DFT results

Ca3Ga2P4 in Pnnm, orthorhombic was studied in r²SCAN, where its dimensionless Fröhlich coupling strength for electrons equals 0.789, its e⁻ polaron binding energy equals 29 meV, its polaronic electron mass equals 0.43 m_0, its Fröhlich α (holes) equals 0.710, its hole polaron stabilization energy equals 26 meV and its polaronic hole mass equals 0.46 m_0. Within r2SCAN+rVV10 and r2SCAN, K2CuBr3 in Pnma is found to have a dimensionless Fröhlich coupling strength for electrons of 2.19, an e⁻ polaron binding energy of 46 meV, a polaronic electron mass of 0.53 m_0 and a mean polar LO phonon energy of 20 meV. Ba2CaMgAl2F14 in C2/c was studied in r²SCAN, where its dimensionless Fröhlich coupling strength for electrons equals 4.64, its e⁻ polaron binding energy equals 215 meV, its polaronic electron mass equals 1.7 m_0, its Fröhlich α (holes) equals 21.0 and its mean polar LO phonon energy equals 43 meV. AlGeO3 in P-31m, trigonal was studied in r²SCAN, where its dimensionless Fröhlich coupling strength for electrons equals 1.48, its e⁻ polaron binding energy equals 130 meV, its polaronic electron mass equals 0.58 m_0, its Fröhlich α (holes) equals 2.10, its hole polaron stabilization energy equals 190 meV and its polaronic hole mass equals 1.3 m_0. Within r²SCAN, AlO3Y in Imma, orthorhombic is found to have a dimensionless Fröhlich coupling strength for electrons of 2.57, an e⁻ polaron binding energy of 197 meV, a polaronic electron mass of 1.4 m_0 and a mean polar LO phonon energy of 74 meV. Rb2Se2Te in Cmc2_1, orthorhombic was studied in r2SCAN+rVV10 and r2SCAN, where its dimensionless Fröhlich coupling strength for electrons equals 1.52, its e⁻ polaron binding energy equals 25 meV, its polaronic electron mass equals 0.71 m_0 and its mean polar LO phonon energy equals 17 meV.